At the DFT-HSE06 level, Li₆AgU₂N₆ (P3̄1m) shows a sizes of the largest moments within atomic spheres (U) of 0.91 μB.
According to r2SCAN+rVV10, BaMn₂Se₃ (Cmcm) has a computed least direct gap of 1.34 eV.
According to DFT-r2SCAN, HfZr2NiPd3As4 (Pm) (remark: metallic, and in good metals electrons carry most of the heat) has a bulk over shear modulus of 2.34, a longitudinal sound speed of 4.91 km/s, a transverse sound speed of 2.56 km/s, a mean sound speed of 2.87 km/s, a Debye temperature of 328 K and a minimum lattice thermal conductivity of 0.82 W/(m K).
According to r2SCAN+U, CrTiO4 (C2/m) has an electron density of states mass of 9.0 m_e, an effective density of conduction states at 300 K of 6.8e+20 per cm³, a distance to the next conduction band of its spin of 0.01 eV, a distance to the conduction bottom of the other spin of 1.59 eV, a hole mass of 4.6 m_e and a hole density of states mass of 3.7 m_e.
According to r2SCAN+rVV10, the Ga(010)/TiSi₂(111) (C49 structure) interface has a work of separation of 1.71 J/m², a work of adhesion (at most twice the metal's surface energy) of 1.71 J/m², a contact angle of 73 degrees and a spacing of 1.67 Å.
At the DFT-r2SCAN level, PtSi3 (P-3m1) shows a volume of 17.6 Å³ per atom.
According to DFT-r2SCAN, In2GaAlN4 (R3m) has a density of 6.021 g/cm³, a mean distance to the nearest neighbour of 1.971 Å, a lattice constant a of 3.327 Å, a lattice constant c of 33.00 Å and a mean distance from the N site to its 4 nearest neighbours of 2.049 Å.
According to DFT-r2SCAN, SrC₂O₂N₂ (R3c) has a formation energy of -1.37 eV per atom.
According to r2SCAN+rVV10 with HSE06 band edges, an O-on-Bi substitution (O_Bi) in Ba₂MgBiSb (Cmc2₁) (in the growth that favours it most) has a formation energy with Fermi level at valence band top (charge +1) of 1.64 eV, a formation energy with Fermi level at valence band top (charge 0) of 2.52 eV, a formation energy with Fermi level at valence band top (charge -1) of 3.83 eV, a formation energy with Fermi level at valence band top (charge -2) of 5.09 eV and a formation energy with Fermi level at valence band top (charge -3) of 6.94 eV.
At the DFT-r2SCAN level, Sr₂CePuO₆ (P2₁/c) shows a nearest neighbours (Pu–O) of 2.22 Å, a nearest neighbours (Ce–O) of 2.25 Å and a nearest neighbours (Sr–O) of 2.52 Å.
At the r2SCAN+rVV10 level, Co₂TeSe₃ (C2/m) shows a states at the Fermi level per eV per atom of its element (Co 3d) of 0.61, a states at the Fermi level per eV per atom of its element (Te 5s) of 0.016, a states at the Fermi level per eV per atom of its element (Te 5p) of 0.39 and a states at the Fermi level per eV per atom of its element (Se 4p) of 0.39.
According to DFT-r2SCAN, Sr₃Au₃Sn (C2/m) has a states at the Fermi level per eV per atom of its element (Sr 4d) of 0.48, a states at the Fermi level per eV per atom of its element (Au 5d) of 0.062, a states at the Fermi level per eV per atom of its element (Sn 5s) of 0.044 and a states at the Fermi level per eV per atom of its element (Sn 5p) of 0.82.
At the r2SCAN+rVV10 level, Fr3Hg2Cl7 (I4/mmm) shows a distance to the next valence band of 0.00 eV.
According to DFT-r2SCAN, Mn₂VSe₄ (C2/m) (at 600 K) has a median free path (heat carriers) of 6.0 nm, a median speed (heat carriers) of 2.1 km/s and a median lifetime (heat carriers) of 2.7 ps.
At the DFT-r2SCAN level, LaCuZnP₂ (P3m1) shows a mean on site force constant (La) of 131 N/m, a mean on site force constant (Cu) of 49 N/m, a mean on site force constant (Zn) of 82 N/m and a mean on site force constant (P) of 134 N/m.
According to DFT-r2SCAN, Pd5SnBi (P4/mmm) has a resistivity times mean free path along worst axis of 16.9 ×10⁻¹⁶ Ω m².